Compound, Symmetry, Case, Theory, Remark, Result, observed
NbBi2NaO6, No. 14, "(010) face, 12.1 Å thick", r²SCAN+D3(BJ)-ATM, -, calculated band gap 2.96 eV, -
Ag(001) on BeAl2O4(100) (olivine structure), -, -, r²SCAN+rVV10, -, spacing 2.02 Å, -
Sr2RhZrO6, Fm-3m, -, r2SCAN meta-GGA, -, magnon bandwidth 250 meV, -
Zn2AuRh, No. 123, -, r2SCAN meta-GGA, -, states at Fermi level with spin-orbit coupling 0.18 per eV per atom, -
SnNaCl3, No. 6, -, DFT (PBEsol), -, volume 32.2 Å³/atom, -
DyMnSi, Pnma, -, r2SCAN meta-GGA, -, density 7.16 g/cm³, -
Ga5Hf3, No. 47, -, MVS, -, calculated band gap 0.00 eV, -
Cs2V2Br5Cl, Amm2, -, r2SCAN meta-GGA, not the ground state, volume 32.0 Å³/atom, -
BiInSr2As, No. 11, -, r²SCAN+rVV10, -, colour CIELAB (L*) 70; colour CIELAB (a*) 5; colour CIELAB (b*) 7; colour CIELAB (C*) 8, -
anorpiment (As2S3), -, -, HSEsol, -, onset of strong absorption (10 per μm) 3.249 eV; reflectance at 589 nm 21.95 %; refractive index at 589 nm 2.763; extinction coefficient at 589 nm 0.000; refractive index at 193 nm 2.292; extinction coefficient at 193 nm 1.909, As2S3 (amorphous): refractive index 2.4 (fiber glass)
Sc2GaSi2, P4/mbm, -, PET-OMat-S (machine-learned potential), without LO-TO splitting, top optical phonon 433 cm-1, -
BaZnCo2F8, P-1, -, HSE06 hybrid DFT, -, calculated least direct gap 4.70 eV, -
NpK2O4, No. 139, -, r²SCAN+rVV10, -, calculated band gap 1.66 eV, -
VK2O2S, No. 63, -, HSE06 hybrid DFT, -, calculated least direct gap 2.47 eV, -
TmPS, Pnma, at 300 K, r2SCAN meta-GGA, -, cubic forces at classical thermal displacements percent of harmonic 16; four phonon percent of heat carrying phonons scattering 6; tunnelling percent of conductivity 3, -
AgAl2O4, Pnnm, -, r2SCAN meta-GGA, -, net moment 0.00 μB/atom, -
IrRu4V5, No. 123, -, r2SCAN meta-GGA, -, reflectance (450 nm) 63 %; reflectance (550 nm) 61 %; reflectance (633 nm) 60 %; reflectance (650 nm) 60 %, -
Ni5HfSi, No. 123, -, r2SCAN meta-GGA, -, reflectance (450 nm) 54 %; reflectance (550 nm) 62 %; reflectance (633 nm) 62 %; reflectance (650 nm) 62 %, -
GaAl3As4, P-43m, at 600 K, r2SCAN meta-GGA, -, frequency below which heat is carried (50%) 62 cm-1; frequency below which heat is carried (90%) 124 cm-1, -
Cs2SiSe4, No. 12, free carriers (electrons), HSE06 with spin–orbit coupling, -, Seebeck coefficient at 600 K (doping 1e+18 per cm³) -656 μV/K; Seebeck coefficient at 600 K (doping 1e+19 per cm³) -457 μV/K; Seebeck coefficient at 600 K (doping 1e+20 per cm³) -260 μV/K; Seebeck coefficient at 600 K (doping 1e+21 per cm³) -71 μV/K, -
α-quartz SiO2, -, As-As pair (As_Si–As_Si), HSE06 hybrid DFT, the host may rearrange around As_Si–As_Si(0); the host may rearrange around As_Si–As_Si(-2), transition level above valence band (0/-2) 5.13 eV; transition level below conduction band (0/-2) 2.66 eV, -
C8H20Br4N2Pb, P21/c, -, r²SCAN+rVV10, -, hole mass (along c) 0.33 m_e; hole mass (along b) 0.34 m_e, -
γ′-AlCu3, -, -, r2SCAN meta-GGA, -, net moment 0.00 μB/atom, -
VPd2Pt2, P4/n, 2 + 2 superlattice, PET-OMat-S (machine-learned potential), -, volume 14.9 Å³/atom, -